Within r²SCAN+rVV10, Zr2Ni(110)/TiS3(10-1) is found to have a shortest distance across of 2.37 Å and an interface dipole of -1.40 eV.
Within r²SCAN+rVV10, ZrGe2(010)/Ba2SnO4(001) is found to have a shortest distance across of 1.89 Å and an interface dipole of 2.35 eV.
Ia-3d Y3Al5O12(110) on F-43m GaSb(110) was studied in r²SCAN+rVV10, where its shortest distance across equals 1.81 Å.
Within r²SCAN+rVV10, TiC(100)/GaP(110) is found to have a shortest distance across of 1.83 Å and an interface dipole of 0.482 eV.
P63/mmc PtSb(10-10) on C2/c Bi2Se3O10(110) was studied in r²SCAN+rVV10, where its shortest distance across equals 2.61 Å and its interface dipole equals 0.18 eV.
Within r²SCAN+rVV10, I4/mmm MoSi2(001) on Pnma Ca3SiO(001) is found to have a shortest distance across of 2.79 Å and an interface dipole of 2.35 eV.
Within r²SCAN+rVV10, Fm-3m Cu(110) on Fm-3m ZrO2(110) is found to have a shortest distance across of 1.97 Å and an interface dipole of 1.78 eV.
Within r²SCAN+rVV10, Cmcm ZrSi2(010) on P-4m2 Ga2AsP(001) [zincblende (100)] is found to have a shortest distance across of 2.52 Å.
MoB(001)/ZrS2(0001) was studied in r²SCAN+rVV10, where its shortest distance across equals 2.54 Å and its interface dipole equals -0.68 eV.
Within r²SCAN+rVV10, Fm-3m YSe(100) on I4/mmm Bi2O2Te(112) is found to have a shortest distance across of 2.04 Å.
Pt(111)/Mg2PN3(100) was studied in r²SCAN+rVV10, where its shortest distance across equals 2.23 Å and its interface dipole equals 3.19 eV.
Within r²SCAN+rVV10, P4/nmm ZrS(001) on Fm-3m SrO(100) is found to have a shortest distance across of 2.86 Å and an interface dipole of 1.43 eV.
Within r²SCAN+rVV10, Al(111)/TeO3(0001) is found to have a shortest distance across of 1.77 Å.
TaAs(001)/Ti3AlN(110) was studied in r²SCAN+rVV10, where its shortest distance across equals 2.49 Å and its contact potential equals 0.892 eV.
Pt(100)/RuP2(101) was studied in r²SCAN+rVV10, where its shortest distance across equals 2.25 Å and its interface dipole equals 0.71 eV.
LaTe(100)/cubic GaN(100) was studied in r²SCAN+rVV10, where its shortest distance across equals 2.20 Å and its interface dipole equals -4.75 eV.